Simulation summary

We ran PBEsol on ordered Hg$_{0.25}$Mg$_{0.75}$Te$_{0.5}$Se$_{0.5}$ (Amm2, #38) and found that its volume is 30.1 A^3/atom.
When K$_{2}$HgO$_{2}$(001) deposited on CdZnTe$_{2}$(001) [zincblende (100)] is calculated with r2SCAN+rVV10, the ideal work of separation is 0.43 J/m2, the minimum interfacial distance is 1.87 Å and the interface dipole (ID) is -2.03 eV.
We ran SevenNet-l3i5 (machine-learned potential) on CrCdInF$_{6}$ (P312, #149) and found that its minimum optical phonon frequency ω$_{min}$ at the Γ point (imaginary modes negative) is 50.01 cm⁻¹.
When the (100) surface of SrIrP (P213) (ending in Ir over Sr) is calculated with r²SCAN, the out-of-plane displacement of outer iridium atoms (positive away from the slab centre) is -0.13 Å.
When V$_{7}$Cu (Im$\bar{3}$m, #229) is calculated with MACE-MPA-0 (machine-learned potential), the minimum optical phonon frequency ω$_{min}$ at the Γ point (imaginary modes negative) is 110.0 cm⁻¹.
When Hf$_{2}$Zr$_{2}$NbS$_{10}$ (P3m1, #156) (ε$_{biax}$ = -0.5% in the (0001) plane) is calculated with rev-vdW-DF2, the density of states within about 0.4 eV of the Fermi energy is 0.210 states/eV per atom, the strain energy per atom is 0.552 meV per atom and the average of the two in-plane principal stresses (tension taken as positive) is -0.834 GPa.
We ran r²SCAN on Mg$_{4}$Rh$_{5}$Ga (P4/mmm, #123) and found that its bulk modulus is 141 GPa.
We ran r2SCAN0 on Cs$_{2}$CO$_{3}$ (P2$_{1}$/c, #14) and found that its ΔH$_{f}$ is -1.89 eV atom⁻¹. In experiments on it, the formation enthalpy is -1139.7 kJ/mol (298 K).
When a missing Cd atom (VCd) in CdInSbTe (R3m, #160) (under the most favorable growth conditions for the defect) is calculated with r2SCAN+rVV10 with HSE06 band edges (remark: further charges may be stable), the defect formation energy of the -1 charge state for E$_{F}$ at the valence band edge is 1.71 eV and the defect formation energy of the -2 charge state for E$_{F}$ at the valence band edge is 2.12 eV.
When FeOCl-type ZrNCl is calculated with r2SCAN+rVV10, the ⟨q$_{Bader}$⟩(Zr) is 2.40 e, the ⟨q$_{Bader}$⟩(N) is -1.70 e and the ⟨q$_{Bader}$⟩(Cl) is -0.70 e.
We ran r²SCAN on MnPd4Te (I4/mmm) and found that its bulk modulus is 51 GPa.
We ran HSE06+D3(BJ) on CdAsSe$_{3}$ (R$\bar{3}$, #148) and found that its minimum optical phonon frequency ω$_{min}$ at the Γ point (imaginary modes negative) is 29.08 cm⁻¹.
We ran PBEsol on Mg$_{2}$SnBeSe$_{4}$ (C2/m, #12) and found that its ΔH$_{f}$ is -0.71 eV atom⁻¹.
When Fe$_{2}$Mn$_{5}$Ni$_{3}$ (C2/m, #12) (with the lattice vectors of Fe$_{2}$Pt$_{5}$Ni$_{3}$) is calculated with PBEsol (remark: doubtful), the magnetization M is 2.12 μB per atom.
We ran HSE06 on a F–B defect pair (FC–BC) in 4H-SiC and found that its transition level (0/+2) above E$_{v}$ is 1.46 eV and its transition level (0/+2) below E$_{c}$ is 1.68 eV.
We ran r²SCAN on V$_{4}$BC$_{2}$ (Cmcm, #63) and found that its elastic constant C$_{44}$ is 162 GPa, its elastic constant C$_{55}$ is 170 GPa and its elastic constant C$_{66}$ is 209 GPa.